Calculated properties

At the HSE06 level, MgF₂ [P6̄m2, no. 187] shows a computed electronic band gap of 7.8 eV. Experimentally, MgF2 (P42/mnm) has a band gap of 12.2 eV.